Computed values

Calculations on AlAs2GaO8 in I-4m2, #119 with HSE06 hybrid DFT (remark: doubtful: it includes the strain energy of another functional's geometry) yield a mixing energy relative to GaAsO4 and AlAsO4 in the I41/amd structure of 2.769 meV atom⁻¹.